First-principles data

formula; space group; method; result
PdMg5; P-62m; DFT-PBEsol; "unit cell volume 115.5 Å³; number of formula units Z 1"
PtRhCaSi2; I-4m2; DFT-r2SCAN; "unit cell volume 168.1 Å³; number of formula units Z 2"
Cu5Mn; Cmmm; DFT-r2SCAN; "unit cell volume (12 atoms) 144.3 Å³; volume per atom 12.02 Å³"
In4AlGaAs2Sb4; C222; DFT-PBEsol; unit cell volume (Z = 2) 575.2 Å³
NbV2C3; P-3m1; MACE-MPA-0 (machine-learned potential); "unit cell volume (6 atoms) 58.88 Å³; volume per atom 9.813 Å³"
Sc5Te4; I4/m; r2SCAN+rVV10; "unit cell volume 482.6 Å³; number of formula units Z 2; volume per atom 26.81 Å³"
CaO2H2; P-3m1; PET-OMat (a learned potential that was trained on PBE), at its own relaxed structure and not DFT's; "unit cell volume 56.05 Å³; number of atoms in the cell 5; volume per atom 11.21 Å³"
PtCr3SeTe3; P3m1; DFT-PBEsol; "unit cell volume 160.7 Å³; number of formula units Z 1; volume per atom 20.09 Å³"
NiSr3; P6322; DFT-PBEsol; unit cell volume (Z = 2) 309.6 Å³
VTaO4; Cmmm; DFT (LDA); "unit cell volume 126.5 Å³; number of formula units Z 2"
NiAgCs2F6; R-3m; PBE+U; "unit cell volume (hexagonal axes) 1072 Å³; number of formula units Z 6"
Al6CuPt; P4/mmm; MACE-MPA-0 (machine-learned potential); "unit cell volume 119.0 Å³; number of formula units Z 1"
HgPd3Zr2; P4mm; DFT-r2SCAN; "unit cell volume 108.5 Å³; number of atoms in the cell 6"
L12 PdCu3; Pm-3m; DFT-r2SCAN; "unit cell volume 49.56 Å³; number of atoms in the cell 4"
A15 PbV3; Pm-3n; DFT (LDA); unit cell volume (Z = 2) 117.7 Å³
LaNi2Ge2; I4/mmm; DFT-PBE; unit cell volume (10 atoms) 176.4 Å³
Mo13C10; Imm2; DFT-PBEsol; unit cell volume (46 atoms) 500.5 Å³
FeMgCsP2; P21/c; r2SCAN+rVV10; unit cell volume (Z = 4) 496.6 Å³
Al3CuZr2; P63/mmc; DFT-r2SCAN; "unit cell volume 202.7 Å³; number of formula units Z 2"
Mn2GeTaSe6; Pm; r2SCAN+rVV10; "unit cell volume (Z = 8) 1825 Å³; volume per atom 22.81 Å³"
SnZn3Pt4Sr2; P-4m2; DFT-r2SCAN; "unit cell volume 202.7 Å³; number of atoms in the cell 10"
CrO5S; Cm; r2SCAN+U; "unit cell volume 343.3 Å³; number of atoms in the cell 28; volume per atom 12.26 Å³"
Sn8Si7C; R3m; PET-OMat-S (machine-learned potential); unit cell volume (hexagonal axes, Z = 3) 1269 Å³
Al3V3N8; R-3m; DFT-PBE; "unit cell volume (hexagonal axes) 412.7 Å³; number of atoms in the cell 42"